| Crystal | Space group | Method | Result |
|---|---|---|---|
| KCl | P63/mmc, No. 194 | HSE | volume of the unit cell (4 atoms) 157.1 Å³ |
| ordered ScIn0.5Ga0.5O3 | R3, No. 146 | PET-OMat-S (machine-learned potential) | cell volume V (hexagonal axes, 30 atoms) 352.8 Å³ |
| Bi2FeAlO6 | I4/m, No. 87 | MACE-MPA-0 (machine-learned potential) | unit cell volume (Z = 2) 234.7 Å³ |
| ordered Mg0.5Hg0.5Te0.75Se0.25 | Pm, No. 6 | WC | volume of the conventional unit cell 254.7 Å³; number of atoms in the cell 8 |